CdZn2S2Se (C222) by HSE -> distance from Cd to its farthest first-shell neighbor 2.572 Å
ordered Mg0.2Cd0.8S0.4Se0.6 (Imm2), (001) plane strained biaxially by -3% by r²SCAN -> distance from Cd to its farthest first-shell neighbor 2.632 Å, out-of-plane strain ε_⊥ for the (001) orientation 4.268 %
Ca2Cd3Cu2 (C2/m), (001) plane strained biaxially by -0.8% by r²SCAN -> distance from Cd to its farthest first-shell neighbor 3.395 Å, out-of-plane strain ε_⊥ for the (001) orientation 0.776 %
CsErCdTe3 (Cmcm), under uniaxial strain of +1.5% in the [001] direction by GGA-PBEsol -> distance from Cd to its farthest first-shell neighbor 2.832 Å, mean transverse normal strain -0.325 %